Simulation summary

Task: estimate the DFT (r2SCAN) result for SrCaMg2 (Fm-3m).
Answer: modulus of rigidity (G) 13.4 GPa, Young's modulus E 33.7 GPa, lateral contraction ratio ν 0.26, D$_{calc}$ 2.15 g cm⁻³, bulk modulus under hydrostatic loading 23.4 GPa and universal anisotropy index A^U 2.8

Task: estimate the DFT (r2SCAN) result for Ag2 La1 Mg1 (No. 194).
Answer: modulus of rigidity (G) 22.5 GPa, Young's modulus E 60.0 GPa, lateral contraction ratio ν 0.33, D$_{calc}$ 6.53 g cm⁻³, bulk modulus under hydrostatic loading 60.2 GPa and universal anisotropy index A^U 0.06

Task: estimate the r2SCAN+rVV10 result for Ba1 Cu2 S1 Se3 Sn1 (No. 1).
Answer: modulus of rigidity (G) 18.0 GPa, Young's modulus E 46.6 GPa, lateral contraction ratio ν 0.29, D$_{calc}$ 5.27 g cm⁻³, bulk modulus under hydrostatic loading 35.2 GPa and universal anisotropy index A^U 0.79

Task: estimate the DFT (r2SCAN) result for PrO (Fm-3m).
Answer: modulus of rigidity (G) 72.9 GPa, Young's modulus E 187 GPa, lateral contraction ratio ν 0.28, D$_{calc}$ 7.91 g cm⁻³, bulk modulus under hydrostatic loading 143 GPa and universal anisotropy index A^U 1.0

Q: What does DFT (r2SCAN) give for C3 Nb2 Ta1 (No. 193)?
A: The modulus of rigidity (G) is 214 GPa and the Young's modulus E is 525 GPa.

Q: What does DFT (r2SCAN) give for LaSc2Zn3 (P4/mmm)?
A: The modulus of rigidity (G) is 32.2 GPa, the Young's modulus E is 83.4 GPa, the lateral contraction ratio ν is 0.29, the D$_{calc}$ is 5.65 g cm⁻³, the bulk modulus under hydrostatic loading is 66.8 GPa and the universal anisotropy index A^U is 2.4.

Q: What does r2SCAN+rVV10 give for Ni2 Se3 (No. 163)?
A: The modulus of rigidity (G) is 38 GPa and the Young's modulus E is 98 GPa.

Q: What does DFT (r2SCAN) give for TiCo2Ir (P4/mmm)?
A: The modulus of rigidity (G) is 91.1 GPa, the Young's modulus E is 239 GPa, the lateral contraction ratio ν is 0.31, the D$_{calc}$ is 11.6 g cm⁻³, the bulk modulus under hydrostatic loading is 211 GPa and the universal anisotropy index A^U is 2.5.

Task: estimate the DFT (r2SCAN) result for Ag2 Au1 Sn1 (No. 119).
Answer: modulus of rigidity (G) 19.4 GPa, Young's modulus E 54.3 GPa, lateral contraction ratio ν 0.40, D$_{calc}$ 11.6 g cm⁻³, bulk modulus under hydrostatic loading 92.0 GPa and universal anisotropy index A^U 2.5

Q: What does DFT (r2SCAN) give for As3 Co1 Mn3 Ru2 (No. 38)?
A: The modulus of rigidity (G) is 66 GPa and the Young's modulus E is 173 GPa.

Task: estimate the r2SCAN+U result for SrCu(TeO3)2 (C2/c).
Answer: modulus of rigidity (G) 23 GPa and Young's modulus E 59 GPa

Task: estimate the DFT (r2SCAN) result for Ge2 Mo1 (No. 62).
Answer: modulus of rigidity (G) 125 GPa and Young's modulus E 301 GPa

Task: estimate the DFT (r2SCAN) result for Ag2 Al1 Zn1 (No. 25).
Answer: modulus of rigidity (G) 25.5 GPa, Young's modulus E 70.6 GPa, lateral contraction ratio ν 0.38, D$_{calc}$ 7.97 g cm⁻³, bulk modulus under hydrostatic loading 99.9 GPa and universal anisotropy index A^U 9.1

Q: What does DFT (r2SCAN) give for ScTiAl6 (P4/mmm)?
A: The modulus of rigidity (G) is 77.5 GPa, the Young's modulus E is 186 GPa, the lateral contraction ratio ν is 0.20, the D$_{calc}$ is 3.25 g cm⁻³, the bulk modulus under hydrostatic loading is 104 GPa and the universal anisotropy index A^U is 0.01.

Task: estimate the r2SCAN+rVV10 result for Al1 Ge8 Sb1 (No. 160).
Answer: modulus of rigidity (G) 47 GPa and Young's modulus E 114 GPa

Task: estimate the DFT (r2SCAN) result for Al6 Ga12 In1 (No. 166).
Answer: modulus of rigidity (G) 19.7 GPa, Young's modulus E 53.6 GPa, lateral contraction ratio ν 0.36, D$_{calc}$ 5.25 g cm⁻³, bulk modulus under hydrostatic loading 61.9 GPa and universal anisotropy index A^U 0.65

Task: estimate the DFT (r2SCAN) result for Al1 Ir1 La1 (No. 62).
Answer: modulus of rigidity (G) 42.1 GPa, Young's modulus E 110 GPa, lateral contraction ratio ν 0.31, D$_{calc}$ 9.46 g cm⁻³, bulk modulus under hydrostatic loading 93.8 GPa and universal anisotropy index A^U 0.30

Q: What does DFT (r2SCAN) give for Cu2 Y1 Zn3 (No. 191)?
A: The modulus of rigidity (G) is 51.7 GPa, the Young's modulus E is 133 GPa, the lateral contraction ratio ν is 0.29, the D$_{calc}$ is 7.29 g cm⁻³, the bulk modulus under hydrostatic loading is 105 GPa and the universal anisotropy index A^U is 0.04.

Task: estimate the DFT (r2SCAN) result for Co2 Dy1 Si2 (No. 139).
Answer: modulus of rigidity (G) 110 GPa, Young's modulus E 268 GPa, lateral contraction ratio ν 0.22, D$_{calc}$ 7.78 g cm⁻³, bulk modulus under hydrostatic loading 160 GPa and universal anisotropy index A^U 0.20

Q: What does DFT (r2SCAN) give for Mn2FeGa (Imm2)?
A: The modulus of rigidity (G) is 70 GPa.

Task: estimate the DFT (r2SCAN) result for Mg5 Zn1 (No. 8).
Answer: modulus of rigidity (G) 19.0 GPa, Young's modulus E 49.6 GPa, lateral contraction ratio ν 0.31, D$_{calc}$ 2.48 g cm⁻³, bulk modulus under hydrostatic loading 43.0 GPa and universal anisotropy index A^U 0.92

Q: What does DFT (r2SCAN) give for N2 Sr2 Zn1 (No. 139)?
A: The modulus of rigidity (G) is 38 GPa and the Young's modulus E is 97 GPa.

Task: estimate the DFT (r2SCAN) result for N8 Ti7 (No. 215).
Answer: modulus of rigidity (G) 173 GPa and Young's modulus E 424 GPa

Q: What does DFT (r2SCAN) give for Ni3RhSi4 (Pm)?
A: The modulus of rigidity (G) is 84.8 GPa, the Young's modulus E is 221 GPa, the lateral contraction ratio ν is 0.30, the D$_{calc}$ is 6.52 g cm⁻³, the bulk modulus under hydrostatic loading is 188 GPa and the universal anisotropy index A^U is 2.7.

Task: estimate the DFT (r2SCAN) result for In3 Ir1 (No. 136).
Answer: modulus of rigidity (G) 52.9 GPa, Young's modulus E 134 GPa, lateral contraction ratio ν 0.27, D$_{calc}$ 9.91 g cm⁻³, bulk modulus under hydrostatic loading 94.8 GPa and universal anisotropy index A^U 0.21

Q: What does DFT (r2SCAN) give for Sc5HfP6 (C2/m)?
A: The modulus of rigidity (G) is 77.6 GPa, the Young's modulus E is 189 GPa, the lateral contraction ratio ν is 0.21, the D$_{calc}$ is 4.39 g cm⁻³, the bulk modulus under hydrostatic loading is 110 GPa and the universal anisotropy index A^U is 0.31.

Task: estimate the DFT (r2SCAN) result for Hf2 Pd1 Ru1 Sb2 (No. 122).
Answer: modulus of rigidity (G) 65.4 GPa, Young's modulus E 171 GPa, lateral contraction ratio ν 0.31, D$_{calc}$ 10.7 g cm⁻³, bulk modulus under hydrostatic loading 146 GPa and universal anisotropy index A^U 0.05

Task: estimate the r2SCAN+rVV10 result for InSiSe (R-3m).
Answer: modulus of rigidity (G) 22.0 GPa, Young's modulus E 55.1 GPa, lateral contraction ratio ν 0.25, D$_{calc}$ 4.69 g cm⁻³, bulk modulus under hydrostatic loading 33.6 GPa and universal anisotropy index A^U 1.6

Task: estimate the DFT (r2SCAN) result for Ba1 Ca2 F7 (No. 12).
Answer: modulus of rigidity (G) 33.4 GPa, Young's modulus E 85.6 GPa, lateral contraction ratio ν 0.28, D$_{calc}$ 4.09 g cm⁻³, bulk modulus under hydrostatic loading 65.3 GPa and universal anisotropy index A^U 0.24

Measurements on LiMnO2 (orthorhombic, Pmmn) find a density of 4.2 g/cm³.
Q: What does r2SCAN+U give for tetragonal LiMnO$_{2}$ (No. 141)?
A: The modulus of rigidity (G) is 72.6 GPa, the Young's modulus E is 179 GPa, the lateral contraction ratio ν is 0.24, the D$_{calc}$ is 4.22 g cm⁻³, the bulk modulus under hydrostatic loading is 101 GPa and the universal anisotropy index A^U is 1.3.

Task: estimate the DFT (r2SCAN) result for Ge1 S3 Se4 Y8 (No. 166).
Answer: modulus of rigidity (G) 51.1 GPa, Young's modulus E 128 GPa, lateral contraction ratio ν 0.25, D$_{calc}$ 5.37 g cm⁻³, bulk modulus under hydrostatic loading 84.6 GPa and universal anisotropy index A^U 1.1

Q: What does DFT (r2SCAN) give for GdHfB4 (P6/mmm)?
A: The modulus of rigidity (G) is 200 GPa and the Young's modulus E is 452 GPa.